K3P (tripotassium phosphide) (#194) / MACE-MPA-0 (machine-learned potential) / formation enthalpy -0.22 eV per atom